DFT results

When Hf3In2Ga (I4mm, tetragonal) is calculated with DFT (r2SCAN) (remark: the magnetic order is undecided), the max. atomic moment is 0.08 μ_B, the μ0M is 0.02 T, the absolute DOS spin polarization at EF is 4 % and the energetic preference for ferromagnetism over the lowest-lying alternative ordering is 1 meV per magnetic atom. When MnGa2 (P-1, triclinic) is calculated with r2SCAN+rVV10, the max. atomic moment is 3.44 μ_B, the μ0M is 0.00 T, the absolute DOS spin polarization at EF is 0.00 % and the energetic preference for ferromagnetism over the lowest-lying alternative ordering is -175 meV per magnetic atom. When MgCo4ZnB4 (P2/c) is calculated with DFT (r2SCAN), the max. atomic moment is 0.90 μ_B, the μ0M is 0.00 T, the absolute DOS spin polarization at EF is 0.00 % and the energetic preference for ferromagnetism over the lowest-lying alternative ordering is -11 meV per magnetic atom. When HfMnAs (Pnma, orthorhombic) is calculated with DFT (r2SCAN), the max. atomic moment is 2.92 μ_B, the μ0M is 0.00 T, the absolute DOS spin polarization at EF is 0.00 % and the energetic preference for ferromagnetism over the lowest-lying alternative ordering is -15 meV per magnetic atom. When MgTi3O6 (R-3, rhombohedral) is calculated with r2SCAN+U, the max. atomic moment is 0.45 μ_B, the μ0M is 0.00 T and the energetic preference for ferromagnetism over the lowest-lying alternative ordering is -23 meV per magnetic atom. We ran DFT (r2SCAN) on Sr11EuBi12Cu12S36 (Pm, monoclinic) (remark: the magnetic order is undecided) and found that its max. atomic moment is 6.85 μ_B, its μ0M is 0.05 T and its energetic preference for ferromagnetism over the lowest-lying alternative ordering is 0.0 meV per magnetic atom. When CuRu2OI6 (Cm, monoclinic) is calculated with r2SCAN+rVV10 (remark: the magnetic order is undecided), the max. atomic moment is 0.55 μ_B, the μ0M is 0.04 T, the absolute DOS spin polarization at EF is 76 % and the energetic preference for ferromagnetism over the lowest-lying alternative ordering is -1 meV per magnetic atom.